Compound & Space group & Functional & Remark & Total spin moment [μB/formula unit] \\
\hline
lithium manganese(II) phosphate & Pnma & r²SCAN0 & in its own antiferromagnetic order & 0.00 \\
GGG garnet & - & r²SCAN & the magnetic order is undecided & 0.00 \\
Sc$_3$Sb$_2$Te & Immm & r²SCAN+rVV10 & - & 0.00 \\
RhSr$_2$LiH$_6$ & Fm$\bar{3}$m & GGA-PBEsol & - & 0.00 \\
Li2Al2CrO5 & C2/m & r²SCAN+U & - & 4.0 \\
Ba$_6$V$_{12}$O$_{37}$ & P1 & r²SCAN & - & 0.00 \\
Ni$_4$Pt$_3$CoFe & Cm & HSE & another spin order may be lower & 10.69 \\
NiMg$_2$LiO$_4$ & C2/m & r²SCAN+U & - & 0.00 \\